DFT results

monoclinic Ga2Mg8Ge in C2/m | DFT (r2SCAN) (remark: metallic, and in good metals electrons carry most of the heat) | bulk-to-shear modulus ratio: 2.28 | vl: 4.97 km/s | vt: 2.62 km/s | average sound speed v_avg: 2.93 km/s | θD: 316 K | minimal lattice thermal conductivity (k_min): 0.75 W m⁻¹ K⁻¹
amorphous Ti51Bi36La13 oxide | r2SCAN with HSE06's shift (remark: a learned potential made the glass) | calculated Tauc-plot optical bandgap: 3.72 eV | optical constant n at 633 nm: 2.383
cubic IrMnTi2 in Fm-3m | DFT (r2SCAN) | titanium 3d density of states at the Fermi energy per eV per titanium atom: 0.18 | manganese 3d density of states at the Fermi energy per eV per manganese atom: 0.17 | iridium 5d density of states at the Fermi energy per eV per iridium atom: 0.040
triclinic C13H16F3NO in P-1 | r2SCAN+rVV10 | distance between the nearest hydrogen and nitrogen atoms: 1.02 Å | distance between the nearest carbon and hydrogen atoms: 1.08 Å | distance between the nearest carbon and oxygen atoms: 1.23 Å | distance between the nearest carbon and fluorine atoms: 1.35 Å | distance between nearest carbon atoms: 1.39 Å